Simulation summary

Cs$_{3}$(P$_{2}$O$_{2}$F$_{10}$)(PF$_{6}$) (P$\bar{1}$, #2), (1$\bar{1}$0) surface plane
functional: DFT (r2SCAN)
surface energy σ: 0.1 J/m^2

Y3RhIn2Al3 (P-62m), (10-10) surface, 18.5 Å film
functional: DFT-LDA
remark: doubtful: it includes the strain energy of another functional's geometry
surface energy σ: 1.4 J/m^2